r2SCAN meta-GGA run on rhombohedral Na₃Li₅Cl₈ (space group R3̄m, no. 166) finished: electron mass (in the ab plane) = 0.46 m_e, electron mass (along c) = 0.45 m_e